Task: estimate the DD-RSH-CAM result for Sc on the Si site in sinoite (Si2ON2) (remark: further charges may be stable).
Answer: zero-phonon line for electron capture in charge state 0 6.13 eV, lattice relaxation energy for electron capture by the 0 charge state 1.31 eV, ⟨ħω⟩ (e⁻ capture, initial q = 0) 88 meV, S (Huang–Rhys, lower bound) for e⁻ capture at q = 0 14.8, classical barrier for nonradiative electron capture in the 0 charge state 4.45 eV and luminescence band maximum for radiative capture of an electron by the defect with charge 0 4.82 eV

Q: What does r2SCAN+rVV10 with HSE06 band edges give for a vacant Cd site in ZnCd2Se2S (space group Cmc2_1, orthorhombic) (remark: further charges may be stable)?
A: The zero-phonon line for electron capture in charge state -1 is 1.03 eV, the lattice relaxation energy for electron capture by the -1 charge state is 0.45 eV, the ⟨ħω⟩ (e⁻ capture, initial q = -1) is 17 meV, the S (Huang–Rhys, lower bound) for e⁻ capture at q = -1 is 27.1, the classical barrier for nonradiative electron capture in the -1 charge state is 0.18 eV and the luminescence band maximum for radiative capture of an electron by the defect with charge -1 is 0.58 eV.